Ag2ZnSiTe4 (I-42m) by DFT (r2SCAN) -> electronic dielectric permittivity ε_el (r2SCAN meta-GGA) 9.73
AlIrTi (P63/mmc) by DFT (r2SCAN) -> net magnetic moment μ 0.15 μ_B/atom
La11Ca (P6/mmm) by DFT (r2SCAN) -> mean Bader atomic volume of calcium 20.1 Å3, mean Bader atomic volume of lanthanum 39.4 Å3
Al5MgY6 (Cmmm) by DFT (r2SCAN) -> Drude plasma frequency 2.98 eV, Fermi-surface rms average of v_F 4.76 ×10⁵ m/s, product of electrical resistivity ρ and carrier mean free path λ 27.6 ×10⁻¹⁶ Ω m², smallest intraband plasma frequency 2.65 eV, maximum plasma frequency 3.17 eV, electrical resistivity times electron mean free path (ρ·λ) for transport along the best axis 24.2 ×10⁻¹⁶ Ω m²
CuMg3Ge2 (Pnma) by DFT (r2SCAN) -> principal component of the electric field gradient at the copper site 5.25 ×10²¹ V/m², copper electric field gradient (EFG) asymmetry parameter 0.00, abs(C_Q) for Cu 27.9 MHz, Cu NQR frequency ν_NQR (highest line) 14.0 MHz
BiAgK2 (Cmcm) by r2SCAN+rVV10 -> rigidity modulus 9.4 GPa, E-modulus 24.2 GPa, Poisson's ratio 0.29, crystallographic density D_x 4.72 g cm⁻³, bulk modulus B 18.9 GPa, elastic anisotropy index Aᵁ 1.7
RuTi6As2 (P-62m) by DFT (r2SCAN) -> site-projected magnetic moment of Ru -0.04 μB
AlBiBa2S5 (100) surface (Pnma), S-terminated, with Bi beneath, from the bulk band edges by hybrid DFT (HSE06) -> conduction band minimum below the vacuum level 3.20 eV
Cu2Y2O5 (C2/m), 300 K by DFT (r2SCAN) -> third-order anharmonic force in classically sampled thermal configurations as a percent of the harmonic force 17, percentage of the inverse lifetime of heat-carrying phonons due to four-phonon collisions 15, wave-like tunneling share of κ_L in percent 19
boron monoselenide (Fmm2) by r2SCAN+rVV10 -> energy above the convex hull 33 meV per atom, E_coh per atom 4.71 eV/atom, crystallographic density D_x 4.52 g cm⁻³
Nb2TaO6 (P42/mnm) by DFT (r2SCAN) -> formation energy from the elements -2.81 eV/atom
Ca2SrBaSb2O (I4mm), 600 K by r2SCAN+rVV10 -> phonon frequency at 50% of cumulative κ_lat (grain size 100 nm) 56 cm^-1, phonon frequency at 90% of cumulative κ_lat (grain size 100 nm) 182 cm^-1